Simulation summary

compound; space group; method; result; observed
Ti6Bi2As; P-62m; r2SCAN meta-GGA; "11 component of the elastic stiffness tensor in Voigt notation 174 GPa; 12 component of the elastic stiffness tensor in Voigt notation 101 GPa; 13 component of the elastic stiffness tensor in Voigt notation 81.7 GPa; 33 component of the elastic stiffness tensor in Voigt notation 158 GPa; 44 component of the elastic stiffness tensor in Voigt notation 58.5 GPa"; -
TaPd3Zn2; P4/mmm; r2SCAN meta-GGA; "11 component of the elastic stiffness tensor in Voigt notation 286 GPa; 12 component of the elastic stiffness tensor in Voigt notation 107 GPa; 13 component of the elastic stiffness tensor in Voigt notation 155 GPa; 33 component of the elastic stiffness tensor in Voigt notation 214 GPa; 44 component of the elastic stiffness tensor in Voigt notation 101 GPa; 66 component of the elastic stiffness tensor in Voigt notation 53.7 GPa"; -
Co6Ni5Pt; Immm; r2SCAN meta-GGA; "11 component of the elastic stiffness tensor in Voigt notation 272 GPa; 12 component of the elastic stiffness tensor in Voigt notation 158 GPa; 13 component of the elastic stiffness tensor in Voigt notation 242 GPa; 22 component of the elastic stiffness tensor in Voigt notation 338 GPa; 23 component of the elastic stiffness tensor in Voigt notation 162 GPa; 33 component of the elastic stiffness tensor in Voigt notation 278 GPa"; -
AuSn2; R-3m; r2SCAN meta-GGA; "11 component of the elastic stiffness tensor in Voigt notation 92.7 GPa; 12 component of the elastic stiffness tensor in Voigt notation 74.0 GPa; 13 component of the elastic stiffness tensor in Voigt notation 61.0 GPa; 33 component of the elastic stiffness tensor in Voigt notation 77.2 GPa; 44 component of the elastic stiffness tensor in Voigt notation 20.7 GPa; 14 component of the elastic stiffness tensor in Voigt notation -3.8 GPa"; -
alpha-silver(II) sulphate; C2/c; r2SCAN meta-GGA; "11 component of the elastic stiffness tensor in Voigt notation 173 GPa; 12 component of the elastic stiffness tensor in Voigt notation 13.1 GPa; 13 component of the elastic stiffness tensor in Voigt notation 21.8 GPa; 22 component of the elastic stiffness tensor in Voigt notation 56.3 GPa; 23 component of the elastic stiffness tensor in Voigt notation 9.9 GPa; 33 component of the elastic stiffness tensor in Voigt notation 50.1 GPa"; -
cubic lead titanium oxide; Pm-3m; r2SCAN meta-GGA; "11 component of the elastic stiffness tensor in Voigt notation 320 GPa; 12 component of the elastic stiffness tensor in Voigt notation 129 GPa; 44 component of the elastic stiffness tensor in Voigt notation 109 GPa"; C11 234 GPa (cubic paraelectric, 783 K), C44 62 GPa (cubic paraelectric, 783 K)
AgCrSnSe2S2; Imm2; r2SCAN meta-GGA; "11 component of the elastic stiffness tensor in Voigt notation 103 GPa; 12 component of the elastic stiffness tensor in Voigt notation 41.9 GPa; 13 component of the elastic stiffness tensor in Voigt notation 53.5 GPa; 22 component of the elastic stiffness tensor in Voigt notation 123 GPa; 23 component of the elastic stiffness tensor in Voigt notation 62.5 GPa; 33 component of the elastic stiffness tensor in Voigt notation 94.6 GPa"; -
Sc4NiCu2Zn; R-3m; r2SCAN meta-GGA; "11 component of the elastic stiffness tensor in Voigt notation 162 GPa; 12 component of the elastic stiffness tensor in Voigt notation 69.1 GPa; 13 component of the elastic stiffness tensor in Voigt notation 57.2 GPa; 33 component of the elastic stiffness tensor in Voigt notation 176 GPa; 44 component of the elastic stiffness tensor in Voigt notation 42.7 GPa; 14 component of the elastic stiffness tensor in Voigt notation -7.8 GPa"; -